Calculated properties

At the optB88-vdW level, a neutral vacant indium site (site 4 of 4) in monoclinic As2GaIn4Sb3 (space group Cm) (30-atom supercell) shows a calculated highest occupied to lowest unoccupied eigenvalue gap of 0.000 eV.
According to DFT-LDA, Bi substituting for Te in In4TeSeS2 (space group P3m1) (1 in 4) (remark: doubtful: the moment doesn't fit the electron count, so bands are partly filled on this k-mesh) has a calculated highest occupied to lowest unoccupied eigenvalue gap of 0.000 eV.